formula & expt. & method & remark & result \\
\hline
In$_{0.1875}$Al$_{0.3125}$Ga$_{0.5}$P/Zn$_{0.125}$Mg$_{0.875}$S$_{0.875}$Te$_{0.125}$ heterojunction on a (110) MgS substrate & - & HSE06 + SOC & - & valence band offset (In$_{0.1875}$Al$_{0.3125}$Ga$_{0.5}$P relative to Zn$_{0.125}$Mg$_{0.875}$S$_{0.875}$Te$_{0.125}$) 1.024 eV; calculated bandgap of In$_{0.1875}$Al$_{0.3125}$Ga$_{0.5}$P 2.079 eV; calculated bandgap of Zn$_{0.125}$Mg$_{0.875}$S$_{0.875}$Te$_{0.125}$ 3.304 eV \\
Sr0.5Pb0.5Zr0.75Hf0.25O3/Ca0.5Ba0.5ZrO3 heterojunction on a (001) Ca0.5Ba0.5ZrO3 substrate & - & a dielectric-dependent hybrid + SOC & - & valence band offset (Sr0.5Pb0.5Zr0.75Hf0.25O3 relative to Ca0.5Ba0.5ZrO3) 1.293 eV; calculated bandgap of Sr$_{0.5}$Pb$_{0.5}$Zr$_{0.75}$Hf$_{0.25}$O$_{3}$ 4.320 eV; calculated bandgap of Ca0.5Ba0.5ZrO3 5.555 eV \\
Y$_{0.5}$La$_{0.5}$ScO$_{3}$/KTaO$_{3}$ heterojunction on a (001) KTaO$_{3}$ substrate & - & a dielectric-dependent hybrid + SOC & - & valence band offset (Y0.5La0.5ScO3 relative to KTaO3) 0.039 eV; calculated bandgap of Y0.5La0.5ScO3 6.321 eV; calculated bandgap of KTaO$_{3}$ 3.775 eV \\
Al$_{0.25}$Ga$_{0.75}$As$_{0.9375}$Sb$_{0.0625}$/Ge heterojunction on a (110) GaAs substrate & - & HSE06 + SOC & - & valence band offset (Al$_{0.25}$Ga$_{0.75}$As$_{0.9375}$Sb$_{0.0625}$ relative to Ge) -0.635 eV; calculated bandgap of Al$_{0.25}$Ga$_{0.75}$As$_{0.9375}$Sb$_{0.0625}$ 1.50 eV; calculated bandgap of Ge 0.711 eV \\
InAs/CdSe on CdSe(110) & - & HSE06 + SOC & - & valence band offset (InAs relative to CdSe) 0.828 eV; calculated bandgap of InAs 0.244 eV; calculated bandgap of CdSe 1.387 eV \\
Ge/ZnSe on Ge(110) & the interface of Ge with ZnSe: valence band offset = 1.4 eV (Ge's edge is the higher, Ge overlayer on f substrate, photoemission) & HSE06 + SOC & - & valence band offset (Ge relative to ZnSe) 1.554 eV; calculated bandgap of Ge 0.716 eV; calculated bandgap of ZnSe 2.319 eV \\
ZnSe/Al$_{0.6875}$Ga$_{0.3125}$P$_{0.625}$Sb$_{0.375}$ heterojunction on a (110) Ge substrate & - & HSE06 + SOC & - & valence band offset (ZnSe relative to Al$_{0.6875}$Ga$_{0.3125}$P$_{0.625}$Sb$_{0.375}$) -1.024 eV; calculated bandgap of ZnSe 2.319 eV; calculated bandgap of Al$_{0.6875}$Ga$_{0.3125}$P$_{0.625}$Sb$_{0.375}$ 1.331 eV \\
Al$_{0.875}$In$_{0.125}$N/GaN heterojunction on a (10$\bar{1}$0) Al$_{0.25}$Ga$_{0.75}$N substrate & - & HSE06 + SOC & this method failed a lab check: barrier for holes & valence band offset (Al0.875In0.125N relative to GaN) -0.480 eV \\
Ge/Si0.75Ge0.15625Sn0.09375 on Ge(001) & - & HSE06 + SOC & - & valence band offset (Ge relative to Si$_{0.75}$Ge$_{0.15625}$Sn$_{0.09375}$) 0.348 eV; calculated bandgap of Ge 0.716 eV \\
Al0.25Ga0.75As/Ge on GaAs(110) & - & HSE06 + SOC & - & valence band offset (Al$_{0.25}$Ga$_{0.75}$As relative to Ge) -0.737 eV; calculated bandgap of Al$_{0.25}$Ga$_{0.75}$As 1.624 eV; calculated bandgap of Ge 0.711 eV \\
PbSnO$_{3}$/LaScO$_{3}$ heterojunction on a (001) PbSnO$_{3}$ substrate & - & a dielectric-dependent hybrid + SOC & - & valence band offset (PbSnO$_{3}$ relative to LaScO$_{3}$) 0.671 eV; calculated bandgap of PbSnO$_{3}$ 3.003 eV; calculated bandgap of LaScO$_{3}$ 6.150 eV \\
Al0.6875Ga0.3125As/In0.3125Al0.4375Ga0.25As0.3125P0.6875 on GaAs(001) & - & HSE06 + SOC & - & valence band offset (Al$_{0.6875}$Ga$_{0.3125}$As relative to In$_{0.3125}$Al$_{0.4375}$Ga$_{0.25}$As$_{0.3125}$P$_{0.6875}$) 0.179 eV; calculated bandgap of Al$_{0.6875}$Ga$_{0.3125}$As 1.954 eV; calculated bandgap of In$_{0.3125}$Al$_{0.4375}$Ga$_{0.25}$As$_{0.3125}$P$_{0.6875}$ 2.035 eV \\